crystal & space group & functional & result \\
\hline
K5BaPd9Se12 & Fmm2 & DFT (r2SCAN) & unit cell volume (Z = 4) 2783 Å³ \\
Be & P63/mmc & DFT-PBEsol & unit cell volume (2 atoms) 15.72 Å³ \\
PbZnCd2Se2Te2 & Cm & DFT-PBEsol & unit cell volume 482.0 Å³; number of atoms in the cell 16 \\
K-Pt-Ga compound KPtGa2 & R-3m & r2SCAN+rVV10 & unit cell volume (hexagonal axes) 287.3 Å³; number of atoms in the cell 12 \\
Y(C2N3)(CN2) & Pnma & r2SCAN+rVV10 & unit cell volume 437.4 Å³; number of atoms in the cell 36; volume per atom 12.15 Å³ \\
ordered LiTa0.5Nb0.5O3 & C2 & DFT-PBEsol & unit cell volume (20 atoms) 237.6 Å³; volume per atom 11.88 Å³ \\
LaIrGe (lanthanum iridium germanide) & I4_1md & SevenNet-l3i5 (machine-learned potential) & unit cell volume 277.9 Å³; number of formula units Z 4 \\
Cs2Sn2O3 (cesium tin oxide) & R-3m & DFT-PBEsol & unit cell volume (hexagonal axes, Z = 3) 536.2 Å³; volume per atom 25.54 Å³ \\
cobaltic fluoride & I4/mcm & hybrid DFT (HSE06) & unit cell volume 220.8 Å³; number of formula units Z 4; volume per atom 13.80 Å³ \\
Ba2ZrSnO6 (barium zirconium tin oxide) & P4/mmm & MACE-MPA-0 (machine-learned potential) & unit cell volume (10 atoms) 150.4 Å³ \\
Ti2VMoC4 (titanium vanadium molybdenum carbide) & I4/mmm & DFT (r2SCAN) & unit cell volume 157.3 Å³; number of atoms in the cell 16 \\
AgGeI3 & P3m1 & r2SCAN+D4 & unit cell volume 178.9 Å³; number of atoms in the cell 5 \\